Q: What does r2SCAN give for a (130)-oriented surface of barium monoferrite (BaFe<sub>2</sub>S<sub>4</sub>) (remark: may be polar)?
A: The surface energy γ is 0.44 J/m^2.